Computed values

Compound	Space group	Functional	Cell volume V [Å³]	Number of formula units Z
In2AuSc3	P4/mmm	PET-OMat-S (machine-learned potential)	130.6	1